{"formula": "Ba23Sr6NiO30", "sg": "P1", "xc": "PBE0", "density [g/cm³]": 5.79, "energy above competing phases [meV/atom]": 32}
{"formula": "Se75Ge16S9 glass", "xc": "r2SCAN+rVV10", "remark": "a learned potential made the glass", "density [g/cm³]": 3.964, "Young's modulus [GPa]": 11.522, "mean coordination": 2.327, "mean bond length [Å]": 2.349, "formation energy [eV/atom]": -0.057}
{"formula": "RuAl2Sn4", "sg": "No. 51", "xc": "r2SCAN", "density [g/cm³]": 5.99, "energy above competing phases [meV/atom]": 158, "cohesive energy [eV/atom]": 3.96, "states at Fermi level [per eV per atom]": 0.24}
{"formula": "amorphous Fe60Co27Ta7B6", "xc": "r2SCAN", "remark": "a learned potential made the glass", "density [g/cm³]": 8.86}
{"formula": "B6Sb5P", "sg": "No. 157", "xc": "r2SCAN", "density [g/cm³]": 5.799, "mean distance to the nearest neighbour [Å]": 2.133, "lattice constant a [Å]": 6.251, "lattice constant c [Å]": 5.963, "mean distance from P to its 4 nearest neighbours [Å]": 1.991, "mean distance from Sb to its 4 nearest neighbours [Å]": 2.270}
{"formula": "KAgGeF6", "sg": "No. 149", "xc": "r2SCAN+rVV10", "density [g/cm³]": 3.82, "energy above competing phases [meV/atom]": 44, "cohesive energy [eV/atom]": 4.02}
{"formula": "VTe2 (vanadium ditelluride)", "sg": "No. 187", "xc": "r2SCAN+rVV10", "density [g/cm³]": 6.52}
{"formula": "Ta2S5", "sg": "Pm", "xc": "r2SCAN+rVV10", "density [g/cm³]": 6.32, "energy above competing phases [meV/atom]": 10, "cohesive energy [eV/atom]": 5.64, "states at Fermi level [per eV per atom]": 0.13}
{"formula": "SrYMgTaO6", "sg": "No. 7", "xc": "r2SCAN", "density [g/cm³]": 6.49, "energy above competing phases [meV/atom]": 24, "cohesive energy [eV/atom]": 6.66}
{"formula": "Pb5Zr3Ti2O15", "sg": "R3m", "xc": "r2SCAN", "density [g/cm³]": 7.91}
{"formula": "Mo2CrSi2", "sg": "No. 127", "xc": "PBEsol", "density [g/cm³]": 7.34, "energy above competing phases [meV/atom]": 199, "states at Fermi level [per eV per atom]": 0.80}
{"formula": "ScNbO4 (scandium niobate)", "sg": "No. 63", "xc": "r2SCAN", "density [g/cm³]": 3.94, "energy above competing phases [meV/atom]": 139, "cohesive energy [eV/atom]": 6.86}
{"formula": "YZrN2", "sg": "R-3m", "xc": "r2SCAN", "density [g/cm³]": 6.58, "energy above competing phases [meV/atom]": -8, "states at Fermi level [per eV per atom]": 0.23}
{"formula": "Ca2RhAlO6", "sg": "No. 12", "xc": "r2SCAN", "density [g/cm³]": 4.740, "mean distance to the nearest neighbour [Å]": 1.978, "lattice constant a [Å]": 9.220, "lattice constant b [Å]": 5.320, "lattice constant c [Å]": 5.384, "β of the conventional cell [°]": 125.7}
{"formula": "CaCoCrWSe6", "sg": "No. 1", "xc": "r2SCAN", "density [g/cm³]": 6.06, "energy above competing phases [meV/atom]": 110, "cohesive energy [eV/atom]": 4.18, "states at Fermi level [per eV per atom]": 0.17}
{"formula": "FeAlSb", "sg": "No. 156", "xc": "r2SCAN+rVV10", "density [g/cm³]": 5.52, "energy above competing phases [meV/atom]": 161, "cohesive energy [eV/atom]": 3.85, "states at Fermi level [per eV per atom]": 0.36}
{"formula": "Ga3BP4", "sg": "No. 121", "case": "I-42m order", "xc": "r2SCAN", "density [g/cm³]": 4.019, "mean distance to the nearest neighbour [Å]": 2.148, "lattice constant a [Å]": 5.227, "lattice constant c [Å]": 20.80}
{"formula": "SiO2–B2O3–P2O5 glass (61.1 mol% SiO2, 25.7 mol% B2O3, 13.2 mol% P2O5)", "xc": "r2SCAN+rVV10", "remark": "a learned potential made the glass", "density [g/cm³]": 2.127, "Young's modulus [GPa]": 46.674, "mean coordination of the cations": 3.676, "mean bond length [Å]": 1.530, "formation energy [eV/atom]": -2.660}
{"formula": "Ti4Mn3Pt", "sg": "No. 47", "xc": "r2SCAN", "density [g/cm³]": 8.27, "cohesive energy [eV/atom]": 4.64, "states at Fermi level [per eV per atom]": 0.45}
{"formula": "Na2MgSn", "sg": "No. 194", "xc": "r2SCAN+rVV10", "density [g/cm³]": 2.88, "energy above competing phases [meV/atom]": -35, "cohesive energy [eV/atom]": 2.17}
{"formula": "Cs4WS5", "sg": "No. 198", "xc": "r2SCAN", "density [g/cm³]": 3.73, "energy above competing phases [meV/atom]": 71, "cohesive energy [eV/atom]": 3.70}
{"formula": "ZrGeTe4", "sg": "Cmc21", "xc": "vdW-DF-cx", "density [g/cm³]": 6.51, "energy above competing phases [meV/atom]": -4}
{"formula": "La4C9", "sg": "R3c", "xc": "r2SCAN", "density [g/cm³]": 5.40, "energy above competing phases [meV/atom]": 13, "cohesive energy [eV/atom]": 6.77}
{"formula": "Sr2ZrTiO6", "sg": "P4mm", "xc": "r2SCAN", "density [g/cm³]": 5.16}